Computed values

Ac(CN2)Cl (P21/m) was studied in HSE06, where its calculated minimum direct energy gap equals 5.41 eV.
LuB3O6 (R3) was studied in r2SCAN, where its calculated minimum direct energy gap equals 6.00 eV.